r2SCAN gives Ta5Al3 [C2/m] a reflectivity at 450 nm of 52 %, a reflectivity at 550 nm of 53 %, a reflectivity at 633 nm of 53 % and a reflectivity at 650 nm of 53 %.
r2SCAN+rVV10 predicts that PtTe2 [Pnma] has a reflectivity at 450 nm of 59 %, a reflectivity at 550 nm of 61 %, a reflectivity at 633 nm of 58 % and a reflectivity at 650 nm of 59 %.
r2SCAN gives Y2Pt3Al4Ge [P-4m2] a reflectivity at 450 nm of 48 %, a reflectivity at 550 nm of 57 %, a reflectivity at 633 nm of 61 % and a reflectivity at 650 nm of 61 %.
r2SCAN gives BaNi2As4 [Fddd] a reflectivity at 450 nm of 43 %, a reflectivity at 550 nm of 46 %, a reflectivity at 633 nm of 47 % and a reflectivity at 650 nm of 48 %.
r2SCAN gives Ca3Ni4Cu4 [I-43m] a reflectivity at 450 nm of 56 %, a reflectivity at 550 nm of 57 %, a reflectivity at 633 nm of 60 % and a reflectivity at 650 nm of 60 %.
r2SCAN predicts that Sc8CN3 [R-3m] has a reflectivity at 450 nm of 23 %, a reflectivity at 550 nm of 35 %, a reflectivity at 633 nm of 45 % and a reflectivity at 650 nm of 47 %.
r2SCAN predicts that NdNi2B2C [I4/mmm] has a reflectivity at 450 nm of 54 %, a reflectivity at 550 nm of 49 %, a reflectivity at 633 nm of 47 % and a reflectivity at 650 nm of 47 %.
r2SCAN gives W2AlB2 [P4/mbm] a reflectivity at 450 nm of 45 %, a reflectivity at 550 nm of 43 %, a reflectivity at 633 nm of 46 % and a reflectivity at 650 nm of 46 %.
r2SCAN gives Ni8ZnSi2 [Immm] a reflectivity at 450 nm of 54 %, a reflectivity at 550 nm of 63 %, a reflectivity at 633 nm of 67 % and a reflectivity at 650 nm of 67 %.
r2SCAN predicts that MgAu3 [Cmcm] has a reflectivity at 450 nm of 59 %, a reflectivity at 550 nm of 79 %, a reflectivity at 633 nm of 85 % and a reflectivity at 650 nm of 85 %.
r2SCAN gives BaZnSi [P-6m2] a reflectivity at 450 nm of 39 %, a reflectivity at 550 nm of 32 %, a reflectivity at 633 nm of 43 % and a reflectivity at 650 nm of 45 %.
r2SCAN predicts that PdAu5Zn8 [I-4] has a reflectivity at 450 nm of 81 %, a reflectivity at 550 nm of 84 %, a reflectivity at 633 nm of 85 % and a reflectivity at 650 nm of 85 %.
r2SCAN predicts that Ta4AlB [P4/mcc] has a reflectivity at 450 nm of 51 %, a reflectivity at 550 nm of 55 %, a reflectivity at 633 nm of 55 % and a reflectivity at 650 nm of 55 %.
r2SCAN gives NiAuZn2 [I4/mmm] a reflectivity at 450 nm of 54 %, a reflectivity at 550 nm of 48 %, a reflectivity at 633 nm of 56 % and a reflectivity at 650 nm of 57 %.
r2SCAN gives YPdCu [C2/m] a reflectivity at 450 nm of 51 %, a reflectivity at 550 nm of 51 %, a reflectivity at 633 nm of 51 % and a reflectivity at 650 nm of 52 %.
r2SCAN predicts that Ni2Cu3Ga [Cmcm] has a reflectivity at 450 nm of 55 %, a reflectivity at 550 nm of 59 %, a reflectivity at 633 nm of 63 % and a reflectivity at 650 nm of 63 %.
r2SCAN predicts that Mg2Ga2Al3 [Cmmm] has a reflectivity at 450 nm of 84 %, a reflectivity at 550 nm of 85 %, a reflectivity at 633 nm of 83 % and a reflectivity at 650 nm of 84 %.
r2SCAN gives Ag5Au [Cmmm] a reflectivity at 450 nm of 88 %, a reflectivity at 550 nm of 95 %, a reflectivity at 633 nm of 96 % and a reflectivity at 650 nm of 96 %.
r2SCAN predicts that Mo5Al [C2/m] has a reflectivity at 450 nm of 57 %, a reflectivity at 550 nm of 59 %, a reflectivity at 633 nm of 61 % and a reflectivity at 650 nm of 61 %.
r2SCAN gives ErNiP [P63/mmc] a reflectivity at 450 nm of 31 %, a reflectivity at 550 nm of 43 %, a reflectivity at 633 nm of 54 % and a reflectivity at 650 nm of 53 %.
r2SCAN predicts that LaCo3Si2 [Imma] has a reflectivity at 450 nm of 43 %, a reflectivity at 550 nm of 47 %, a reflectivity at 633 nm of 52 % and a reflectivity at 650 nm of 52 %.
r2SCAN gives ScNbNi4Al2 [P4/mmm] a reflectivity at 450 nm of 46 %, a reflectivity at 550 nm of 47 %, a reflectivity at 633 nm of 43 % and a reflectivity at 650 nm of 43 %.
r2SCAN predicts that Ca2MgAu3Ge4 [P-4m2] has a reflectivity at 450 nm of 44 %, a reflectivity at 550 nm of 46 %, a reflectivity at 633 nm of 50 % and a reflectivity at 650 nm of 50 %.
r2SCAN predicts that Y2MgCBi [P4/mmm] has a reflectivity at 450 nm of 40 %, a reflectivity at 550 nm of 40 %, a reflectivity at 633 nm of 38 % and a reflectivity at 650 nm of 38 %.
r2SCAN gives La3Rh4In7 [C2/m] a reflectivity at 450 nm of 50 %, a reflectivity at 550 nm of 56 %, a reflectivity at 633 nm of 60 % and a reflectivity at 650 nm of 60 %.
r2SCAN predicts that LaRhZnSi2 [I-4m2] has a reflectivity at 450 nm of 48 %, a reflectivity at 550 nm of 47 %, a reflectivity at 633 nm of 46 % and a reflectivity at 650 nm of 47 %.
r2SCAN predicts that Mg3Ag3Zn2 [Immm] has a reflectivity at 450 nm of 76 %, a reflectivity at 550 nm of 76 %, a reflectivity at 633 nm of 75 % and a reflectivity at 650 nm of 75 %.
r2SCAN predicts that La2RuPd [Amm2] has a reflectivity at 450 nm of 48 %, a reflectivity at 550 nm of 50 %, a reflectivity at 633 nm of 56 % and a reflectivity at 650 nm of 56 %.
r2SCAN gives TiTaMn [Imma] a reflectivity at 450 nm of 53 %, a reflectivity at 550 nm of 58 %, a reflectivity at 633 nm of 60 % and a reflectivity at 650 nm of 61 %.
r2SCAN gives FeGa4Al [I4/mcm] a reflectivity at 450 nm of 62 %, a reflectivity at 550 nm of 62 %, a reflectivity at 633 nm of 62 % and a reflectivity at 650 nm of 61 %.
r2SCAN+rVV10 predicts that Ba3Sn2Sb4 [C2/m] has a reflectivity at 450 nm of 45 %, a reflectivity at 550 nm of 45 %, a reflectivity at 633 nm of 43 % and a reflectivity at 650 nm of 42 %.
r2SCAN gives Pd5InBi [P4/mmm] a reflectivity at 450 nm of 59 %, a reflectivity at 550 nm of 65 %, a reflectivity at 633 nm of 69 % and a reflectivity at 650 nm of 69 %.